First-principles data

K4P2S6 (P21/c, monoclinic) was studied in r²SCAN+rVV10, where its C46 equals 0.9 GPa. Within DFT-r2SCAN, the Mg-Au-Al compound MgAuAl2 (Cmcm, orthorhombic) is found to have an ε″ (interband, 0.5 eV) of 22, an ε″ (interband, 0.75 eV) of 27, an ε″ (interband, 1 eV) of 29, an ε″ (interband, 1.25 eV) of 22, an ε″ (interband, 1.5 eV) of 21 and an ε″ (interband, 2 eV) of 26. Ba3MnO8P (R3m, rhombohedral) was studied in DFT-HSE06, where its calculated minimum direct band gap equals 3.82 eV, its mass density equals 5.25 g/cm3 and its energy relative to competing phases equals 5 meV atom⁻¹. Rb2Be(SO4)2·2H2O (P21/c, monoclinic) was studied in DFT-r2SCAN, where its energy above the convex hull equals 0.0 meV atom⁻¹, its cohesive energy per atom equals 4.30 eV atom⁻¹ and its mass density equals 2.72 g/cm3. In experiments on Rb2Be(SO4)2·2H2O (P21/c), the density is 2.722 g/cm³ (calculated from X-ray cell). Within DFT-r2SCAN, the (1 0 1) facet of tantalum nickel boride Ta4NiB (P4/nbm, tetragonal) (spin-unpolarized) is found to have a vacuum work function of 4.04 eV. Gd3RuO7 (Cmc21) was studied in DFT-r2SCAN, where its average Gd vibrational frequency ωav equals 130 1/cm, its average Ru vibrational frequency ωav equals 265 1/cm and its average O vibrational frequency ωav equals 405 1/cm. P63/mmc Os(10-11) on P63mc AlN(11-20) was studied in r²SCAN+rVV10, where its shortest interatomic distance across the interface equals 2.08 angstrom and its dipole-induced potential shift at the interface equals 1.11 eV. Within DFT-r2SCAN, the Mg-Ga-Sn compound Mg3GaSn4 (Pmmm, orthorhombic) is found to have a C11 of 69.6 GPa, a C12 of 42.6 GPa, a C13 of 40.4 GPa, a C22 of 60.9 GPa, a C23 of 52.2 GPa and a C33 of 59.8 GPa. Within DFT-r2SCAN, the yttrium scandium arsenide YScAs2 (R-3m, rhombohedral) is found to have an elastic shear modulus of 58.3 GPa, a modulus of elasticity of 143 GPa, a Poisson's coefficient ν of 0.22, a mass density of 5.22 g/cm3, a bulk modulus (K) of 86.1 GPa and a universal anisotropy of 0.38. Within r²SCAN+rVV10, F3OSb (P-1, triclinic) (T/K = 300) is found to have a force from third-order IFCs as % of that from second-order IFCs at classical thermal displacements of 15, a percentage contribution of four-phonon processes to the scattering of heat-carrying phonons of 27 and a percentage contribution of tunneling to thermal conductivity of 17. Within DFT-r2SCAN, Mg2Au3Ga (P-3m1) (remark: metallic, and in good metals electrons carry most of the heat) is found to have a bulk modulus divided by modulus of rigidity of 5.72, a P-wave velocity VP of 3.23 km/s, a vt of 1.22 km/s, a mean sound velocity vm of 1.38 km/s, a Debye temp. of 160 K and a minimal lattice thermal conductivity (k_min) of 0.47 W/m-K. the bismuth iridium oxide Bi6IrO12 (R-3, rhombohedral) was studied in DFT-r2SCAN, where its site magnetic moment (max.) equals 1.01 Bohr magnetons, its μ_0M_s equals 0.00 T and its ferromagnetic stabilization energy relative to the lowest competing magnetic order equals -83 meV per magnetic atom. Within DFT-r2SCAN, the cesium thallium fluoride CsTl2F7 (Cmmm, orthorhombic) is found to have an avg. Bader charge (Cs) of 0.95 e, an avg. Bader charge (Tl) of 1.99 e and an avg. Bader charge (F) of -0.70 e. Within r²SCAN+rVV10 and r²SCAN, AsLa3S6 (Cmc21, orthorhombic) (remark: signs depend on the cell's orientation) is found to have a piezoelectric coefficient e15 of -0.04 C/m2, a piezoelectric coefficient e24 of 0.00 C/m2, a piezoelectric coefficient e31 of 0.05 C/m2, a piezoelectric coefficient e32 of -0.02 C/m2 and a piezoelectric coefficient e33 of 0.69 C/m2. the nickel hafnium oxide Ni2Hf7O12 (I-4m2, tetragonal) was studied in DFT-r2SCAN, where its B0 equals 199 GPa. Within DFT-HSE06, GaGeLiP2S2Zn (P-421m, tetragonal) is found to have an E_form of -0.69 eV atom⁻¹.